Simulation summary

We ran DFT-r2SCAN on Tb4Mg3Co2 in P2/m (remark: 4f levels left out) and found that its computed bandgap is 0.00 eV.
We ran r2SCAN+rVV10 on BiScTe3 in R3m (remark: without spin-orbit coupling) and found that its computed bandgap is 1.02 eV.
When Bi3MnS6 in P21/m is calculated with DFT-HSE06, the computed bandgap is 1.05 eV.
When YSO in Cmce (at the lattice parameters of LaSO) is calculated with DFT-HSE06, the computed bandgap is 2.11 eV.
We ran DFT-HSE06 on Fr2LiCeCl6 in Fm-3m and found that its computed bandgap is 4.84 eV.
When zinc silicate phase II is calculated with G0W0 with spin-orbit coupling, the computed bandgap is 5.61 eV. Experiment gives Zn2SiO4 (willemite, R-3) a band gap of 5.4 eV.
When CsTaH6 in R-3 is calculated with DFT-HSE06, the computed bandgap is 2.34 eV.
When a (100)-oriented surface of Sr2AlBiO6 in I4/m (5.6 Å thick film) is calculated with DFT-HSE06, the computed bandgap is 2.49 eV.